Computed values

Q: What does r2SCAN+rVV10 give for non-crystalline SiN0.613 (mass density 2.332 g cm⁻³) (remark: a learned potential made the glass)?
A: The harmonic heat capacity (100 K) is 0.221 J/(g K), the harmonic heat capacity (150 K) is 0.388 J/(g K), the harmonic heat capacity (200 K) is 0.527 J/(g K), the harmonic heat capacity (250 K) is 0.638 J/(g K), the harmonic heat capacity (300 K) is 0.725 J/(g K) and the harmonic heat capacity (400 K) is 0.845 J/(g K).

Q: What does DFT (r2SCAN) give for a neutral O monovacancy (5-fold site) in magnesium manganese oxide Mg6MnO8 (Fm-3m) (30-atom simulation cell)?
A: The net spin moment of the cell is 6 μB and the largest spin moment on one atom is 3.049 μB.

Q: What does DFT (r2SCAN) give for the platinum silicide Pt9Si (P-62m)?
A: The density is 18.49 g/cm³, the energy above competing phases is 105 meV/atom, the cohesive energy is 5.72 eV/atom and the states at Fermi level is 0.99 per eV per atom.

Q: What does r2SCAN+rVV10 give for Ga5P3Se3(100) surface (Pmm2)?
A: The surface energy is 0.78 J/m².

Q: What does MS0 give for Al7AsSb6 (I-4m2)?
A: The energy of formation is -0.30 eV per atom.

Task: estimate the DFT (r2SCAN) result for stannite Cu2HgGeS4 (I-42m).
Answer: Frohlich mass (hole) 0.56 m_e and Frohlich mass (electron) 0.083 m_e

Task: estimate the r2SCAN+U result for CaCrO2Br (C2/m).
Answer: mean electron mass 4.30 electron masses

Task: estimate the r2SCAN+U result for a pair of Bi_Ni and Ni_Bi antisite defects in bismuth nickel oxide BiNiO3 (P21/m) (charge: 0).
Answer: energy to exchange two nearby atoms 1.67 eV

Q: What does DFT (r2SCAN) give for TiRhPdGa intermetallic (I-4m2)?
A: The absorption of a small sphere in water (400 to 700 nm) is 8.9 μm²/μm³ and the absorption of a small sphere in water (700 to 1350 nm) is 4.0 μm²/μm³.

Task: estimate the DFT (r2SCAN) result for CaPt5Ga2 intermetallic (Immm).
Answer: mean Bader charge (Ca) 1.48 e, mean Bader charge (Pt) -0.59 e and mean Bader charge (Ga) 0.74 e

Q: What does hybrid DFT (HSE06) give for Gd incorporated on the Zn sublattice in Zn4SeS3 (R3m) (Wyckoff position 3a (0, 0, 0.75)) (remark: 4f levels left out)?
A: The transition level above valence band (+1/0) is 2.69 eV and the transition level below conduction band (+1/0) is 0.03 eV.

Q: What does DFT (r2SCAN) give for Pd2TeSe2 (P21/m)?
A: The mean Bader basin volume (Pd) is 18.2 Å³, the mean Bader basin volume (Te) is 26.0 Å³ and the mean Bader basin volume (Se) is 25.2 Å³.

Task: estimate the DFT-PBEsol result for Cu3In2 (C2/m).
Answer: lowest optical phonon at the zone centre (negative if imaginary) 74.40 cm⁻¹

Task: estimate the DFT (r2SCAN) result for the magnesium titanium oxide Mg2TiO4 (P4122) (temp. 600 K).
Answer: cubic forces at classical thermal displacements percent of harmonic 21, four phonon percent of heat carrying phonons scattering 7 and tunnelling percent of conductivity 19

Q: What does hybrid DFT (HSE06) give for Cs4Pt2S2TeSe (Cm) (at 8 GPa)?
A: The calculated band gap is 2.01 eV.

Q: What does DFT (r2SCAN) give for BaPt4Ga4 (P42/nmc)?
A: The colour CIELAB (L*) is 83, the colour CIELAB (a*) is -2, the colour CIELAB (b*) is 9 and the colour CIELAB (C*) is 9.